formula	space group	theory	remark	result
tetragonal Mn3Ta2Ti	P4/mmm	DFT-PBEsol	-	unit-cell volume (6 atoms) 80.93 Å³
tetragonal ZnHg2STe2	I-4m2	PET-OMAD-S+D3(BJ) (machine-learned potential)	-	unit cell volume 337.6 Å³; number of formula units Z 2
orthorhombic UScO4	Ibam	DFT-r2SCAN	-	cell volume V 283.9 Å³; number of atoms in the cell 24; volume per atom 11.83 Å³
CdVI4	Cm	r2SCAN+rVV10	-	unit cell volume 1472 Å³; number of formula units Z 6; volume per atom 40.88 Å³
Cu3Au3As2	Fmmm	PET-MAD-S 1.6 (machine-learned potential)	-	unit cell volume (Z = 4) 832.6 Å³
triclinic Ca4K4AsP3	P-1	PET-OMat-S (machine-learned potential)	-	unit cell volume 775.1 Å³; number of atoms in the cell 24
monoclinic Cs4Te5Se	Cm	MACE-MPA-0 (machine-learned potential)	doubtful: it relaxed to a cell whose proportions differ from the given one's by over 8%	conventional cell volume 971.1 Å³; number of formula units Z 2; volume per atom 48.56 Å³
monoclinic Cr2Li5O7	C2/c	r2SCAN+U+rVV10	-	unit cell volume 916.2 Å³; number of formula units Z 8
rhombohedral LiSbO3 (lithium antimonate)	R3c	r2SCAN+rVV10	-	volume of the conventional unit cell (hexagonal axes, 30 atoms) 305.1 Å³
wurtzite SiGe	P6_3mc	DFT-HSE06	-	unit cell volume 85.47 Å³; number of atoms in the cell 4; volume per atom 21.37 Å³
rhombohedral GaAl	R-3m	DFT-PBEsol	-	conventional cell volume (hexagonal axes) 100.4 Å³; number of formula units Z 3
GeSi7	R-3m	GFN1-xTB (tight binding)	-	cell volume (hexagonal axes) 1066 Å³; number of atoms in the cell 48